HfPdAg (I4mm) was studied in r2SCAN meta-GGA, where its volume of the conventional unit cell (6 atoms) equals 105.4 Å³. Within DFT (PBEsol), lanthanum scandate (P-6m2, hexagonal) is found to have a volume of the unit cell of 91.46 Å³, a number of atoms in the cell of 5 and a volume per atom of 18.29 Å³.